Calculated properties

## Ta<sub>2</sub>CrSe<sub>6</sub> (tantalum chromium selenide) (C2/m)
r2SCAN+rVV10 results
remark: doubtful: it includes the strain energy of another functional's geometry
E<sub>form</sub>: -0.85 eV/atom

## junction between β-Ga<sub>0.75</sub>Al<sub>1.25</sub>O<sub>3</sub> and β-Ga<sub>0.5</sub>Al<sub>1.5</sub>O<sub>3</sub>, strained to β-Al<sub>0.5</sub>Ga<sub>1.5</sub>O<sub>3</sub> (001)
a dielectric-dependent hybrid + SOC results
remark: this method failed a lab check: barrier for holes
valence band discontinuity ΔE<sub>v</sub> (positive if higher in the first layer): 0.0996 eV

## wurtzite aluminium nitride (P6<sub>3</sub>mc), interstitial W atom
HSE results
remark: further charges may be stable
transition level ε(1+/0) measured from the VBM: 3.79 eV
transition level ε(1+/0) measured down from the CBM: 1.81 eV

## Sr2InGaS5 (Cmc21)
r²SCAN results
average phonon frequency of the Sr atoms: 110 cm⁻¹
average phonon frequency of the In atoms: 115 cm⁻¹
average phonon frequency of the Ga atoms: 179 cm⁻¹
average phonon frequency of the S atoms: 225 cm⁻¹

## Bi<sub>25</sub>GaO<sub>39</sub> (bismuth gallium oxide) (P1)
r²SCAN results
electron effective mass along a direction 10° from [1−1−1]: 0.78 m₀
electron effective mass at 20° from the normal to the bc plane: 1.0 m₀
electron effective mass along a direction 27° from [01−1]: 1.1 m₀

## Pt2AuAl2 (P4/mbm)
r²SCAN results
ω<sub>p</sub>: 5.49 eV
√⟨v_F²⟩: 9.65 ×10⁵ m/s
bulk resistivity × electron mean free path: 17.5 ×10⁻¹⁶ Ω m²
plasma frequency along the direction where it is lowest: 4.82 eV
largest intraband plasma frequency: 5.79 eV
resistivity–mean free path product along the best axis: 16.4 ×10⁻¹⁶ Ω m²

## BiSnCaBaO<sub>6</sub> (F-43m)
r²SCAN results
E<sub>form</sub>: -2.11 eV/atom

## NbMgLaSrO<sub>6</sub> (I-4)
r²SCAN results
V<sub>zz</sub> at the Sr nucleus: -6.35 ×10²¹ V/m²
EFG asymmetry (Sr): 0.00
Sr quadrupolar coupling constant C<sub>Q</sub> (absolute value): 46.8 MHz
highest pure quadrupole resonance frequency of strontium: 7.80 MHz
V<sub>zz</sub> at the La nucleus: -18.8 ×10²¹ V/m²
EFG asymmetry (La): 0.00

## Ga<sub>3</sub>LaCaOS<sub>6</sub> (P2<sub>1</sub>)
r²SCAN results
NLO coefficient d<sub>powder</sub>: 3.88 pm/V
largest second-harmonic generation d coefficient for all-parallel polarisations: 5.94 pm/V
Miller δ: 0.058 pm/V

## calcite-type gallium orthoborate, p-type carriers
HSE06 + SOC results
thermopower S with 1e+18 carriers/cm³ at 300 K: 791 uV/K
thermopower S with 1e+19 carriers/cm³ at 300 K: 592 uV/K
thermopower S with 1e+20 carriers/cm³ at 300 K: 396 uV/K
thermopower S with 1e+21 carriers/cm³ at 300 K: 210 uV/K

## Rb<sub>2</sub>MnBr<sub>4</sub> (rubidium manganese bromide) (I4/mmm)
HSE results
remark: not the ground state
volume: 35.5 Å3/atom

## Nb<sub>6</sub>C<sub>5</sub>As (P-31m)
SevenNet-0 (machine-learned potential) results
lowest ω<sub>opt</sub>(Γ) (< 0 if imaginary): 35.62 cm⁻¹

## Cmcm LaRh(010)/P2<sub>1</sub>/c La<sub>2</sub>SiO<sub>5</sub>(10-1)
r2SCAN+rVV10 results
remark: this method failed a lab check: work of separation
W<sub>sep</sub>: 1.01 J m⁻²

## ordered KSe<sub>0.75</sub>S<sub>0.25</sub> (P3m1)
GGA-PBEsol results
bulk modulus: 16 GPa

## FrAtBrCl (R3m)
HSEsol results
calculated E<sub>gap</sub>: 2.79 eV

## Zr<sub>2</sub>Co<sub>2</sub>In intermetallic (P4/mbm)
r²SCAN results
bulk modulus: 122 GPa

## NSe<sub>2</sub>O (P-1)
optB88-vdW results
calculated minimum direct band gap: 1.315 eV

## In2Ga4AlP7 (Imm2), +2% uniaxial strain along [100]
HSE results
calculated E<sub>gap</sub>: 1.86 eV

## Mg-terminated KMgF<sub>3</sub>(001) (cubic perovskite structure) covered by Pt<sub>3</sub>Sn(111)
r2SCAN+rVV10 results
remark: this method failed a lab check: a work of adhesion's change between two substrates
W<sub>sep</sub>: 0.57 J m⁻²
work of adhesion W<sub>ad</sub> (at most 2γ_metal): 0.57 J m⁻²
wetting angle θ: 132 deg

## Ca<sub>8</sub>ZnAg<sub>3</sub> intermetallic (P422)
r²SCAN results
calculated E<sub>gap</sub>: 0.00 eV

## Ca<sub>3</sub>PdPt<sub>8</sub> intermetallic (R-3m)
r²SCAN results
density of states at the Fermi energy including spin-orbit interaction: 0.62 per eV per atom

## CaSc<sub>2</sub>Au<sub>3</sub> intermetallic (P4/mmm)
r²SCAN results
stiffness coefficient c<sub>11</sub>: 119 GPa
stiffness coefficient c<sub>12</sub>: 75.7 GPa
stiffness coefficient c<sub>13</sub>: 66.9 GPa
stiffness coefficient c<sub>33</sub>: 143 GPa
stiffness coefficient c<sub>44</sub>: 32.8 GPa
stiffness coefficient c<sub>66</sub>: 44.8 GPa

## MgPtPuO6 (P-31c)
r²SCAN results
electron DOS mass m<sub>de</sub>: 30 m₀
N<sub>C</sub> (300 K): 4.2e+21 cm^-3
energy offset of the next same-spin conduction band: 0.00 eV
effective mass of holes: 20 m₀
effective hole mass for density of states calculations: 17 m₀
effective density of states at the valence band edge at 300 K: 1.7e+21 cm^-3

## Ca<sub>2</sub>Ni<sub>3</sub>PdAs<sub>4</sub> (calcium nickel palladium arsenide) (P-4m2)
r²SCAN results
free-carrier plasma energy without interband screening: 3.87 eV
lowest principal unscreened plasma frequency: 3.34 eV
lowest-energy plasmon: 16.04 eV
LSPR quality factor −ε′/ε″ (λ = 633 nm): 0.69
solar absorptance of an opaque sample: 41 %
luminous transmittance of a 10 nm thick film: 47 %